Computed values

compound; symmetry; method; result
Sc4S3; Cmmm; r2SCAN; "average vibrational frequency of the scandium atoms 193 1/cm; average vibrational frequency of the sulfur atoms 292 1/cm"
KYP4O12; C2/c; r2SCAN; "average vibrational frequency of the potassium atoms 102 1/cm; average vibrational frequency of the yttrium atoms 183 1/cm; average vibrational frequency of the phosphorus atoms 642 1/cm; average vibrational frequency of the oxygen atoms 528 1/cm"
YAlC; Cmcm; r²SCAN+rVV10; "average vibrational frequency of the yttrium atoms 176 1/cm; average vibrational frequency of the aluminum atoms 293 1/cm; average vibrational frequency of the carbon atoms 499 1/cm"
Cu2Mg(PO4)2; P1; r2SCAN; "average vibrational frequency of the copper atoms 195 1/cm; average vibrational frequency of the magnesium atoms 323 1/cm; average vibrational frequency of the phosphorus atoms 635 1/cm; average vibrational frequency of the oxygen atoms 526 1/cm"
ferroelectric SrBi2Nb2O9; -; r2SCAN; "average vibrational frequency of the strontium atoms 144 1/cm; average vibrational frequency of the bismuth atoms 98 1/cm; average vibrational frequency of the niobium atoms 254 1/cm; average vibrational frequency of the oxygen atoms 395 1/cm"
WMoF6; R-3; r²SCAN+U; "average vibrational frequency of the tungsten atoms 160 1/cm; average vibrational frequency of the molybdenum atoms 233 1/cm; average vibrational frequency of the fluorine atoms 305 1/cm"
KSbClF3; Pbca; r2SCAN; "average vibrational frequency of the potassium atoms 116 1/cm; average vibrational frequency of the antimony atoms 144 1/cm; average vibrational frequency of the chlorine atoms 120 1/cm; average vibrational frequency of the fluorine atoms 278 1/cm"
kesterite Cu2ZnGeTe4; -; r²SCAN+rVV10; "average phonon wavenumber 132 1/cm; Θ_D from the first moment of the phonon DOS 253 K; max. phononic bandgap width 15 1/cm; vibrational energy at 0 K 24.5 meV per atom; constant-volume specific heat capacity at 298 K 0.247 J/g·K"
luzonite Cu3AsS4; -; r2SCAN; "average phonon wavenumber 198 1/cm; Θ_D from the first moment of the phonon DOS 379 K; max. phononic bandgap width 68 1/cm; vibrational energy at 0 K 36.7 meV per atom; constant-volume specific heat capacity at 298 K 0.463 J/g·K"
Ba2Mg(BO3)2; R-3m; r2SCAN; "average vibrational frequency of the barium atoms 111 1/cm; average vibrational frequency of the magnesium atoms 302 1/cm; average vibrational frequency of the boron atoms 889 1/cm; average vibrational frequency of the oxygen atoms 456 1/cm"
Zn3In2F8; C2/m; r²SCAN+rVV10; "average vibrational frequency of the zinc atoms 188 1/cm; average vibrational frequency of the indium atoms 75 1/cm; average vibrational frequency of the fluorine atoms 266 1/cm"
SrCa4Se5; C2/m; r²SCAN+rVV10; "average vibrational frequency of the strontium atoms 128 1/cm; average vibrational frequency of the calcium atoms 175 1/cm; average vibrational frequency of the selenium atoms 129 1/cm"
Y3CrO6; R-3; r²SCAN+U; "average vibrational frequency of the yttrium atoms 203 1/cm; average vibrational frequency of the chromium atoms 304 1/cm; average vibrational frequency of the oxygen atoms 419 1/cm"
Fe5Ni2; I4/mmm; r2SCAN; "average vibrational frequency of the iron atoms 223 1/cm; average vibrational frequency of the nickel atoms 179 1/cm"
Ca6InO8; Fm-3m; r2SCAN; "average phonon wavenumber 287 1/cm; Θ_D from the first moment of the phonon DOS 550 K; max. phononic bandgap width 0 1/cm; vibrational energy at 0 K 53.3 meV per atom; constant-volume specific heat capacity at 298 K 0.654 J/g·K"
ZnSnSb2; I-42d; r²SCAN+rVV10; "average vibrational frequency of the zinc atoms 143 1/cm; average vibrational frequency of the tin atoms 127 1/cm; average vibrational frequency of the antimony atoms 123 1/cm"